DFT results

Formula, Space group, Method, Result
Fe5NiRh2, "I4/mmm, #139", r2SCAN, "ħω_p (intraband, unscreened) 4.91 eV; lowest of the three principal unscreened plasma energies 4.83 eV; solar absorptance of an opaque sample 38 %; T_lum (film thickness 10 nm) 19 %; width of the hyperbolic region 0.00 eV; average interband contribution to Im(ε) in the 800–2500 nm range 37"
Pd8Sn, "I4/mmm, #139", r2SCAN, "ħω_p (intraband, unscreened) 5.52 eV; lowest of the three principal unscreened plasma energies 5.30 eV; localised surface plasmon Q factor (−ε1/ε2) for 633 nm light 0.64; solar absorptance of an opaque sample 30 %; T_lum (film thickness 10 nm) 25 %; average interband contribution to Im(ε) in the 800–2500 nm range 43"
LaNiCu2Zn, "Imm2, #44", r2SCAN, "ħω_p (intraband, unscreened) 5.00 eV; lowest of the three principal unscreened plasma energies 3.96 eV; lowest plasmon excitation energy 11.78 eV; localised surface plasmon Q factor (−ε1/ε2) for 633 nm light 0.38; solar absorptance of an opaque sample 33 %; T_lum (film thickness 10 nm) 25 %"
Sr2Cu6Sb5, "I4/mmm, #139", r2SCAN, "ħω_p (intraband, unscreened) 3.04 eV; lowest of the three principal unscreened plasma energies 2.52 eV; lowest plasmon excitation energy 13.59 eV; solar absorptance of an opaque sample 52 %; T_lum (film thickness 10 nm) 24 %; width of the hyperbolic region 0.00 eV"
Ca2Mg5Zn4, Immm, r2SCAN, "ħω_p (intraband, unscreened) 4.68 eV; lowest of the three principal unscreened plasma energies 4.11 eV; lowest plasmon excitation energy 11.20 eV; localised surface plasmon Q factor (−ε1/ε2) for 633 nm light 1.3; solar absorptance of an opaque sample 22 %; T_lum (film thickness 10 nm) 26 %"
Nb4InC2As, P-6m2, r2SCAN, "ħω_p (intraband, unscreened) 4.14 eV; lowest of the three principal unscreened plasma energies 2.61 eV; lowest plasmon excitation energy 20.42 eV; solar absorptance of an opaque sample 46 %; T_lum (film thickness 10 nm) 21 %; width of the hyperbolic region 0.00 eV"
Hf3Mo2Ag, "P4/mmm, #123", r2SCAN, "ħω_p (intraband, unscreened) 4.58 eV; lowest of the three principal unscreened plasma energies 3.78 eV; lowest plasmon excitation energy 13.82 eV; localised surface plasmon Q factor (−ε1/ε2) for 633 nm light 0.29; solar absorptance of an opaque sample 40 %; T_lum (film thickness 10 nm) 35 %"
Y2Ir2Si2C, C2/m, r2SCAN, "ħω_p (intraband, unscreened) 3.17 eV; lowest of the three principal unscreened plasma energies 2.46 eV; lowest plasmon excitation energy 17.29 eV; solar absorptance of an opaque sample 52 %; T_lum (film thickness 10 nm) 37 %; width of the hyperbolic region 0.00 eV"
Th2CoNiSi4, Amm2, r2SCAN, "ħω_p (intraband, unscreened) 3.34 eV; lowest of the three principal unscreened plasma energies 3.04 eV; lowest plasmon excitation energy 16.66 eV; solar absorptance of an opaque sample 44 %; T_lum (film thickness 10 nm) 25 %; width of the hyperbolic region 0.00 eV"
Sr4MgRh3O12, Im-3m, r2SCAN, "ħω_p (intraband, unscreened) 2.49 eV; lowest plasmon excitation energy 1.14 eV; transparency window width above the plasmon energy 0.00 eV; solar absorptance of an opaque sample 62 %; T_lum (film thickness 10 nm) 57 %; average interband contribution to Im(ε) in the 800–2500 nm range 15"
Sr2MgRh4P3, "P-4m2, #115", r2SCAN, "ħω_p (intraband, unscreened) 3.39 eV; lowest of the three principal unscreened plasma energies 3.28 eV; lowest plasmon excitation energy 16.62 eV; solar absorptance of an opaque sample 45 %; T_lum (film thickness 10 nm) 29 %; width of the hyperbolic region 0.00 eV"
Y6Bi2AsTe3, "C2/m, #12", r2SCAN+rVV10, "ħω_p (intraband, unscreened) 2.73 eV; lowest of the three principal unscreened plasma energies 2.35 eV; lowest plasmon excitation energy 15.59 eV; solar absorptance of an opaque sample 61 %; T_lum (film thickness 10 nm) 50 %; width of the hyperbolic region 0.00 eV"
ZrAu6Zn5, "Cmmm, #65", r2SCAN, "ħω_p (intraband, unscreened) 5.24 eV; lowest of the three principal unscreened plasma energies 3.99 eV; lowest plasmon excitation energy 11.65 eV; localised surface plasmon Q factor (−ε1/ε2) for 633 nm light 0.47; solar absorptance of an opaque sample 29 %; T_lum (film thickness 10 nm) 17 %"
Ta5Al3, "Cmmm, #65", r2SCAN, "ħω_p (intraband, unscreened) 3.80 eV; lowest of the three principal unscreened plasma energies 3.55 eV; lowest plasmon excitation energy 19.43 eV; solar absorptance of an opaque sample 42 %; T_lum (film thickness 10 nm) 19 %; width of the hyperbolic region 0.00 eV"
Zr3TaRu4, "R-3m, #166", r2SCAN, "ħω_p (intraband, unscreened) 4.68 eV; lowest of the three principal unscreened plasma energies 4.50 eV; lowest plasmon excitation energy 12.52 eV; solar absorptance of an opaque sample 44 %; T_lum (film thickness 10 nm) 20 %; width of the hyperbolic region 0.00 eV"
ZrNiPdGa, F-43m, r2SCAN, "ħω_p (intraband, unscreened) 4.27 eV; lowest plasmon excitation energy 14.51 eV; solar absorptance of an opaque sample 47 %; T_lum (film thickness 10 nm) 29 %; average interband contribution to Im(ε) in the 800–2500 nm range 30"